With r²SCAN, we obtain for HfZrRh2Sb2 (R3m) a 1D u_rms(Hf) at 0 K of 0.029 Å, a 1D u_rms(Zr) at 0 K of 0.034 Å, a 1D u_rms(Rh) at 0 K of 0.033 Å and a 1D u_rms(Sb) at 0 K of 0.032 Å.

Calculations on C8H20Cu3N2O14P4 (P-1) with r2SCAN+rVV10 yield a 1D u_rms(N) at 0 K of 0.065 Å, a 1D u_rms(H) at 0 K of 0.140 Å, a 1D u_rms(Cu) at 0 K of 0.044 Å, a 1D u_rms(C) at 0 K of 0.068 Å, a 1D u_rms(P) at 0 K of 0.044 Å and a 1D u_rms(O) at 0 K of 0.062 Å.

With r²SCAN, we obtain for CrSrTeO6 (P-31c) a 1D u_rms(Sr) at 0 K of 0.042 Å, a 1D u_rms(Cr) at 0 K of 0.038 Å, a 1D u_rms(Te) at 0 K of 0.031 Å and a 1D u_rms(O) at 0 K of 0.057 Å.

Calculations on LiP5 (Pna21) with r²SCAN yield a 1D u_rms(Li) at 0 K of 0.124 Å and a 1D u_rms(P) at 0 K of 0.052 Å.

Calculations on GaSiTe3 (P-31m) with r2SCAN+rVV10 yield a 1D u_rms(Ga) at 0 K of 0.053 Å, a 1D u_rms(Si) at 0 K of 0.052 Å and a 1D u_rms(Te) at 0 K of 0.042 Å.

With r2SCAN+rVV10, we obtain for LaSeCl (Pnma) a 1D u_rms(La) at 0 K of 0.037 Å, a 1D u_rms(Se) at 0 K of 0.043 Å and a 1D u_rms(Cl) at 0 K of 0.052 Å.

With r2SCAN+rVV10, we obtain for BaPb2(CO3)2F2 (R-3m) a 1D u_rms(Ba) at 0 K of 0.043 Å, a 1D u_rms(Pb) at 0 K of 0.035 Å, a 1D u_rms(C) at 0 K of 0.054 Å, a 1D u_rms(O) at 0 K of 0.064 Å and a 1D u_rms(F) at 0 K of 0.075 Å.

Calculations on ErNaSe2 (R-3m) with r²SCAN yield a 1D u_rms(Na) at 0 K of 0.073 Å, a 1D u_rms(Er) at 0 K of 0.035 Å and a 1D u_rms(Se) at 0 K of 0.042 Å.

Calculations on CuAu-ordered Ga2SbAs (P-4m2) with r2SCAN+rVV10 yield a 1D u_rms(Ga) at 0 K of 0.044 Å, a 1D u_rms(Sb) at 0 K of 0.037 Å and a 1D u_rms(As) at 0 K of 0.041 Å.

Calculations on CaTa2O6 (C2/m) with r²SCAN yield a 1D u_rms(Ca) at 0 K of 0.050 Å, a 1D u_rms(Ta) at 0 K of 0.027 Å and a 1D u_rms(O) at 0 K of 0.057 Å.

Calculations on Ca4VF10 (C2/m) with r2SCAN+U yield a 1D u_rms(Ca) at 0 K of 0.046 Å, a 1D u_rms(V) at 0 K of 0.044 Å and a 1D u_rms(F) at 0 K of 0.061 Å.

Calculations on TaRhGe (F-43m) with r²SCAN yield a 1D u_rms(Ta) at 0 K of 0.027 Å, a 1D u_rms(Rh) at 0 K of 0.031 Å and a 1D u_rms(Ge) at 0 K of 0.037 Å.

With r2SCAN+rVV10, we obtain for Sr4SeS3 (C2/m) a 1D u_rms(Sr) at 0 K of 0.042 Å, a 1D u_rms(Se) at 0 K of 0.043 Å and a 1D u_rms(S) at 0 K of 0.054 Å.

With r²SCAN, we obtain for Ca4Hf4O11 (Pm) a 1D u_rms(Ca) at 0 K of 0.050 Å, a 1D u_rms(Hf) at 0 K of 0.028 Å and a 1D u_rms(O) at 0 K of 0.059 Å.

Calculations on Zr5Ge3 (P63/mcm) with r²SCAN yield a 1D u_rms(Zr) at 0 K of 0.035 Å and a 1D u_rms(Ge) at 0 K of 0.038 Å.

Calculations on barium calcium carbonate (P321) with r²SCAN yield a 1D u_rms(Ba) at 0 K of 0.037 Å, a 1D u_rms(Ca) at 0 K of 0.049 Å, a 1D u_rms(C) at 0 K of 0.053 Å and a 1D u_rms(O) at 0 K of 0.065 Å.

With r²SCAN, we obtain for Co5Ge (Cmmm) a 1D u_rms(Co) at 0 K of 0.041 Å and a 1D u_rms(Ge) at 0 K of 0.039 Å.

With r²SCAN, we obtain for HfLiKF6 (P-31c) a 1D u_rms(K) at 0 K of 0.064 Å, a 1D u_rms(Li) at 0 K of 0.094 Å, a 1D u_rms(Hf) at 0 K of 0.038 Å and a 1D u_rms(F) at 0 K of 0.073 Å.

With r2SCAN+rVV10, we obtain for Ba2PtSe (R-3m) a 1D u_rms(Ba) at 0 K of 0.041 Å, a 1D u_rms(Pt) at 0 K of 0.041 Å and a 1D u_rms(Se) at 0 K of 0.047 Å.

Calculations on Cs2PdI2Br4 (I4/mmm) with r2SCAN+rVV10 yield a 1D u_rms(Cs) at 0 K of 0.054 Å, a 1D u_rms(Pd) at 0 K of 0.042 Å, a 1D u_rms(I) at 0 K of 0.050 Å and a 1D u_rms(Br) at 0 K of 0.053 Å.

With r2SCAN+rVV10, we obtain for Bi3InS6 (R3m) a 1D u_rms(Bi) at 0 K of 0.036 Å, a 1D u_rms(In) at 0 K of 0.045 Å and a 1D u_rms(S) at 0 K of 0.056 Å.

Calculations on Ru2CaO6 (Pnma) with r²SCAN yield a 1D u_rms(Ca) at 0 K of 0.047 Å, a 1D u_rms(Ru) at 0 K of 0.030 Å and a 1D u_rms(O) at 0 K of 0.054 Å.

With r²SCAN, we obtain for cobalt distannide (I4/mcm) a 1D u_rms(Co) at 0 K of 0.045 Å and a 1D u_rms(Sn) at 0 K of 0.036 Å.

Calculations on CeCo4B4-type Rh4DyB4 with r²SCAN yield a 1D u_rms(Dy) at 0 K of 0.034 Å, a 1D u_rms(Rh) at 0 K of 0.034 Å and a 1D u_rms(B) at 0 K of 0.063 Å.